{"formula": "Ta2HfP", "sg": "Cmcm, orthorhombic", "xc": "DFT-r2SCAN", "electrons per atom (filled shells, Hf 5d)": 3.1, "band centre from the Fermi level (filled shells, Hf 5d) [eV]": -2.18, "electrons per atom (filled shells, Ta 5d)": 4.1, "band centre from the Fermi level (filled shells, Ta 5d) [eV]": -2.34, "electrons per atom (filled shells, P 3p)": 3.6, "band centre from the Fermi level (filled shells, P 3p) [eV]": -5.12}
{"formula": "Ga5Rb8H15", "sg": "Fd-3, cubic", "xc": "DFT-r2SCAN", "electrons per atom (filled shells, Rb 4p)": 6.0, "band centre from the valence band top (filled shells, Rb 4p) [eV]": -11.01, "electrons per atom (filled shells, Ga 4s)": 1.0, "band centre from the valence band top (filled shells, Ga 4s) [eV]": -6.46, "electrons per atom (filled shells, Ga 4p)": 2.3, "band centre from the valence band top (filled shells, Ga 4p) [eV]": -1.97}
{"formula": "NpCoCaO6", "sg": "P-31c, trigonal", "xc": "r2SCAN+U", "electrons per atom (filled shells, O 2p)": 4.7, "band centre from the valence band top (filled shells, O 2p) [eV]": -2.82}
{"formula": "SnAgTlBr6", "sg": "P-31c, trigonal", "xc": "r2SCAN+rVV10", "electrons per atom (filled shells, Tl 6s)": 2.0, "band centre from the valence band top (filled shells, Tl 6s) [eV]": -3.87, "electrons per atom (filled shells, Tl 6p)": 0.8, "electrons per atom (filled shells, Ag 4d)": 9.9, "band centre from the valence band top (filled shells, Ag 4d) [eV]": -2.14, "electrons per atom (filled shells, Sn 5s)": 1.2}
{"formula": "GaFe3Nb2", "sg": "P63/mmc, hexagonal", "xc": "DFT-r2SCAN", "electrons per atom (filled shells, Nb 4d)": 4.3, "band centre from the Fermi level (filled shells, Nb 4d) [eV]": -2.26, "electrons per atom (filled shells, Fe 3d)": 6.7, "band centre from the Fermi level (filled shells, Fe 3d) [eV]": -2.67, "electrons per atom (filled shells, Ga 4s)": 1.2, "band centre from the Fermi level (filled shells, Ga 4s) [eV]": -7.56}
{"formula": "CmO2", "sg": "Fm-3m, cubic", "xc": "DFT-r2SCAN", "electrons per atom (filled shells, Cm 6d)": 1.3, "band centre from the Fermi level (filled shells, Cm 6d) [eV]": -3.57, "electrons per atom (filled shells, Cm 5f)": 6.9, "band centre from the Fermi level (filled shells, Cm 5f) [eV]": -1.95, "electrons per atom (filled shells, O 2p)": 4.7, "band centre from the Fermi level (filled shells, O 2p) [eV]": -2.78}
{"formula": "Y4La5Ca", "sg": "P4/mmm, tetragonal", "xc": "DFT-r2SCAN", "electrons per atom (filled shells, La 5d)": 2.5, "band centre from the Fermi level (filled shells, La 5d) [eV]": -0.91, "electrons per atom (filled shells, La 4f)": 0.1, "band centre from the Fermi level (filled shells, La 4f) [eV]": -0.57, "electrons per atom (filled shells, Y 4d)": 1.8, "band centre from the Fermi level (filled shells, Y 4d) [eV]": -0.82}
{"formula": "InCs3O3", "sg": "C2/m, monoclinic", "xc": "r2SCAN+rVV10", "electrons per atom (filled shells, Cs 5p)": 5.9, "band centre from the valence band top (filled shells, Cs 5p) [eV]": -7.72, "electrons per atom (filled shells, In 5s)": 0.7, "band centre from the valence band top (filled shells, In 5s) [eV]": -4.25, "electrons per atom (filled shells, In 5p)": 0.9, "band centre from the valence band top (filled shells, In 5p) [eV]": -1.95}
{"formula": "Cu6Zn3Ga2", "sg": "C2/m", "xc": "DFT-r2SCAN", "electrons per atom (filled shells, Ga 4p)": 3.1, "band centre from the Fermi level (filled shells, Ga 4p) [eV]": -3.86}
{"formula": "Ta2SnB", "sg": "P63/mmc", "xc": "DFT-r2SCAN", "electrons per atom (filled shells, Ta 5d)": 4.0, "band centre from the Fermi level (filled shells, Ta 5d) [eV]": -3.13, "electrons per atom (filled shells, Sn 5s)": 1.4, "band centre from the Fermi level (filled shells, Sn 5s) [eV]": -8.21, "electrons per atom (filled shells, Sn 5p)": 2.7, "band centre from the Fermi level (filled shells, Sn 5p) [eV]": -3.92}
{"formula": "AlGa4Au3Ca2", "sg": "P-4m2, tetragonal", "xc": "DFT-r2SCAN", "electrons per atom (filled shells, Al 3p)": 2.3, "band centre from the Fermi level (filled shells, Al 3p) [eV]": -3.76}
{"formula": "Ir5VTi4", "sg": "Pmmm, orthorhombic", "xc": "DFT-r2SCAN", "electrons per atom (filled shells, Ti 3d)": 2.8, "band centre from the Fermi level (filled shells, Ti 3d) [eV]": -2.89, "electrons per atom (filled shells, V 3d)": 3.8, "band centre from the Fermi level (filled shells, V 3d) [eV]": -2.58, "electrons per atom (filled shells, Ir 5d)": 7.9, "band centre from the Fermi level (filled shells, Ir 5d) [eV]": -3.73}
{"formula": "PtPd6Ta", "sg": "I4/mmm, tetragonal", "xc": "DFT-r2SCAN", "electrons per atom (filled shells, Ta 5d)": 3.6, "band centre from the Fermi level (filled shells, Ta 5d) [eV]": -3.82, "electrons per atom (filled shells, Pd 4d)": 9.3, "band centre from the Fermi level (filled shells, Pd 4d) [eV]": -2.88, "electrons per atom (filled shells, Pt 5d)": 8.9, "band centre from the Fermi level (filled shells, Pt 5d) [eV]": -3.94}
{"formula": "potassium magnesium chloride", "sg": "Pnma, orthorhombic", "xc": "DFT-r2SCAN", "electrons per atom (filled shells, K 3p)": 6.0, "band centre from the valence band top (filled shells, K 3p) [eV]": -11.13, "electrons per atom (filled shells, Cl 3p)": 5.8, "band centre from the valence band top (filled shells, Cl 3p) [eV]": -1.24}
{"formula": "Ca5P8", "sg": "C2/m, monoclinic", "xc": "DFT-r2SCAN", "electrons per atom (filled shells, P 3p)": 4.1, "band centre from the valence band top (filled shells, P 3p) [eV]": -2.30}
{"formula": "Mg7Ga5", "sg": "C2/m", "xc": "DFT-r2SCAN", "electrons per atom (filled shells, Ga 4s)": 1.5, "band centre from the Fermi level (filled shells, Ga 4s) [eV]": -5.79, "electrons per atom (filled shells, Ga 4p)": 2.8, "band centre from the Fermi level (filled shells, Ga 4p) [eV]": -3.10}